1. Na14Cd2O9 (space group P-3), H_{i} defect: DD-RSH-CAM (remark: further charges may be stable) (-1/+1) defect level above the top of the valence band 4.73 eV, (-1/+1) defect level below the bottom of the conduction band 0.14 eV
2. Sr2Pt7O18 (space group P-1): r2SCAN dNN(Pt–O) 1.94 Å, dNN(Sr–O) 2.63 Å
3. CsLiPuS3 (space group P2_1/m): r2SCAN+rVV10 average Bader charge of Cs 0.82 e, average Bader charge of Li 0.87 e, average Bader charge of Pu 1.96 e, average Bader charge of S -1.22 e
4. In2C3N6 (space group C2/m), ε_[100] = -1.5%, uniaxial: GW (G0W0 from r2SCAN) calculated direct band gap 3.373 eV
5. Hg2GeSe4 (space group I-4), valence-band holes: HSE06+SOC peak thermoelectric power factor per relaxation time at 300 K 9.7 ×10¹⁰ W/(m K² s), peak thermoelectric power factor per relaxation time at 600 K 32 ×10¹⁰ W/(m K² s), peak thermoelectric power factor per relaxation time at 900 K 55 ×10¹⁰ W/(m K² s)
6. Zr2Cr3Ru (space group Cmcm): r2SCAN average Bader charge of Zr 1.28 e, average Bader charge of Cr -0.23 e, average Bader charge of Ru -1.87 e
7. scheelite-type YVO4 (space group I41/a): PBEsol+U calculated direct band gap 2.913 eV; vs experiment: YVO4 (I41/amd): optical gap = 4.0 eV (approximate absorption edge)
8. MgCdZn2S4 (space group I-42m), valence-band holes: r2SCAN+SOC S (900 K, doping 1e+18 cm⁻³) 773 μV/K, S (900 K, doping 1e+19 cm⁻³) 574 μV/K, S (900 K, doping 1e+20 cm⁻³) 377 μV/K, S (900 K, doping 1e+21 cm⁻³) 189 μV/K
9. SnPb3O6 (space group R3): PBEsol formation enthalpy -1.00 eV/atom
10. Na2CaZrSi2O7F2 (space group P21/c), Al on Zr's site, in the growth that favours it most: r2SCAN with HSE06 band edges (remark: further charges may be stable) formation energy ΔEf with the Fermi level at the center of the bandgap 0.37 eV
11. Ba2Pd4In3Bi (space group P-4m2): r2SCAN absorptive part of the interband relative permittivity at 0.5 eV 71, absorptive part of the interband relative permittivity at 0.75 eV 42, absorptive part of the interband relative permittivity at 1 eV 36, absorptive part of the interband relative permittivity at 1.25 eV 39, absorptive part of the interband relative permittivity at 1.5 eV 26, absorptive part of the interband relative permittivity at 2 eV 8.5
12. YSc4InN6 (space group Pmmm): PET-OMAD-S+D3(BJ) (machine-learned potential) formation enthalpy -1.77 eV/atom
13. beta-Rb2CO3: r2SCAN high-frequency dielectric constant 2.30, ε_ionic 4.13, refractive index (RI) 1.52, optical birefringence 0.100, below-gap reflectance 0.042, electronic part of the polarisability (αel) 8.01 Å³ per formula unit
14. amorphous As0.42Te0.39Se0.19: r2SCAN+rVV10 (remark: a learned potential made the glass) ρ 5.14 g/cc
15. Pt3SnBi5 (space group P2/m): r2SCAN+rVV10 Pt 5d partial density of states at the Fermi level per eV per Pt atom 0.16, Sn 5s partial density of states at the Fermi level per eV per Sn atom 0.045, Sn 5p partial density of states at the Fermi level per eV per Sn atom 0.27, Bi 6s partial density of states at the Fermi level per eV per Bi atom 0.036, Bi 6p partial density of states at the Fermi level per eV per Bi atom 0.35
16. Y3Ru2Sn3 (space group C2/m): r2SCAN volume 23.7 A^3/atom